[HSE06 + SOC] InSb2Se [C2/m]: S (undoped, highest-σ direction, 300 K) = 62 uV/K, S (undoped, highest-σ direction, 600 K) = 59 uV/K, S (undoped, highest-σ direction, 900 K) = 53 uV/K, Seebeck coefficient S of the undoped material at 300 K along the axis of second-highest conductivity = -189 uV/K, Seebeck coefficient S of the undoped material at 600 K along the axis of second-highest conductivity = -104 uV/K, Seebeck coefficient S of the undoped material at 900 K along the axis of second-highest conductivity = -43 uV/K
[r²SCAN] Al2CrTi3 [Cmmm]: real relative permittivity (n² − k²) at 633 nm = 6.7, imaginary dielectric function ε_2(633 nm) = 32
[r2SCAN+U+rVV10] VMgRbI6 [C2]: mean atomic volume = 41.2 Å³ per atom
[HSEsol] barium zinc fluoride [Cmc2_1]: ΔH_f = -3.31 eV atom⁻¹
[r²SCAN] AlGaAg2Sr [Imm2]: interband ε_2 at 3 eV = 6.7, interband ε_2 at 5 eV = 4.4
[optB88-vdW] Hf3WAl8 [Cm], neutral Hf vacancy (next to 12 Al and 4 Hf), 36-atom cell: near-Fermi-level density of states (DOS, window half-width ≈ 0.4 eV) = 0.483 states/eV per atom
[r²SCAN] Au2BaP4 [Fddd]: theoretical minimum direct band gap = 0.86 eV, theoretical SOC-corrected band gap = 0.51 eV
[PBEsol+DMFT] NiPt3Te4 [Fmmm], +1% biaxial strain in the (001) plane: largest persistent d-electron local moment in the paramagnet = 0.306 μB, highest instantaneous on-site magnetic moment of the d electrons = 0.950 μB, effective mass enhancement = 1.404
[r2SCAN and r2SCAN+rVV10] Bi3AsS6 [Cmc2_1]: n (E ∥ a) = 3.319, n (E ∥ b) = 3.315, refractive index for light polarized along the c axis = 3.514
[GGA-PBEsol] Ga2CaB2O7 [R32]: ΔH_f = -2.38 eV atom⁻¹
[r2SCAN shifted to the HSE06 gap] AuCuSe3S [P2_1/m]: theoretical E_onset − E_g = 0.68 eV, E_onset (direct absorption, α = 10/μm) = 1.63 eV, direct absorption coefficient at 589 nm = 52 per μm, theoretical maximum power conversion efficiency of a 0.5 μm thick solar cell from direct absorption = 10.5 %
[r2SCAN with HSE06 band edges] arsenopyrite-type RuSbS, F(S), optimal growth conditions for forming the defect: E_form (E_F at midgap) = 2.08 eV
[HSE06 + SOC] TlSe-type GaInTe2 [I4/mcm]: 300 K thermoelectric power (TEP) without doping = 64 uV/K, 600 K thermoelectric power (TEP) without doping = 25 uV/K, 900 K thermoelectric power (TEP) without doping = -6 uV/K
[HSE06 + SOC] strontium hydride iodide [P4/nmm], free holes: Seebeck coefficient at 300 K and a carrier concentration of 1e+18 cm⁻³ = 454 uV/K, Seebeck coefficient at 300 K and a carrier concentration of 1e+19 cm⁻³ = 260 uV/K, Seebeck coefficient at 300 K and a carrier concentration of 1e+20 cm⁻³ = 99 uV/K, Seebeck coefficient at 300 K and a carrier concentration of 1e+21 cm⁻³ = 31 uV/K
[GGA-PBEsol] InAuAg2 [P4/mmm]: near-Fermi-level density of states (DOS, window half-width ≈ 0.2 eV) = 0.280 states/eV per atom, average electron speed at the Fermi level = 12.57 10⁵ m/s, modulus of rigidity (Hill average) = 26.38 GPa, polycrystalline Young's modulus (Hill) = 73.59 GPa, elastic constant C11 = 137.4 GPa, elastic constant C12 = 117.8 GPa
[r²SCAN] PtTi3N [R-3c]: wavelength at the reflectance minimum = 430 nm, reflectance at the local minimum of the reflection spectrum = 44 %
[r²SCAN] IrGaS [Pmn2_1]: compression modulus = 142 GPa
[r²SCAN] Ti3CAsN [P-3m1]: perceptual lightness L* = 78, colour parameter a* = 3, b* = 3, chroma C* = 4
[r2SCAN+rVV10] WMo3O12 [Cm], +1% biaxial strain parallel to (001): theoretical E_g^dir = 2.177 eV
[r2SCAN+rVV10] Mo2WTe2Se4 [P3m1]: linear pressure coefficient of E_g = 19.2 meV/GPa, theoretical V(dE_g/dV) = -0.64 eV, theoretical logarithmic volume derivative of the minimum direct bandgap = -1.89 eV, hydrostatic bulk modulus = 33.5 GPa
[r²SCAN] Mg6CuIn2 [P-62m]: reflectance (λ = 450 nm) = 80 %, reflectance (λ = 550 nm) = 79 %, reflectance (λ = 633 nm) = 81 %, reflectance (λ = 650 nm) = 81 %
[r2SCAN+U] Fe2TiV3P6O24 [P1]: 3p-projected electron count per P site in the occupied bands = 1.0, occupied P 3p band centre relative to the VBM = -7.06 eV, 2p-projected electron count per O site in the occupied bands = 5.0, occupied O 2p band centre relative to the VBM = -4.84 eV
[r²SCAN] ScRh2IrB [P4/mmm], 193Ir Mössbauer spectrum: isomer shift (IS) at the Ir site relative to Ir metal = 0.04 mm/s
[HSE06 + SOC] Ge3TeSe2 [P2_1/m], free holes: peak relaxation-time-normalized power factor at 300 K = 4.9 ×10¹⁰ W/(m K² s), peak relaxation-time-normalized power factor at 600 K = 9.7 ×10¹⁰ W/(m K² s), peak relaxation-time-normalized power factor at 900 K = 14 ×10¹⁰ W/(m K² s)